{"compound": "VSn", "space_group": "#191", "method": "PET-OMat-S (machine-learned potential)", "atomic volume [Å^3/atom]": 19.9}
{"compound": "Sc3AlN4", "space_group": "#139", "system": "-0.5% isotropic strain within the (001) plane", "method": "hybrid DFT (HSE06)", "atomic volume [Å^3/atom]": 10.6}
{"compound": "Si4Ge7C5", "space_group": "#6", "method": "DFT-PBEsol", "atomic volume [Å^3/atom]": 15.7}
{"compound": "HgGeTe", "space_group": "#156", "method": "DFT (LDA)", "atomic volume [Å^3/atom]": 25.1}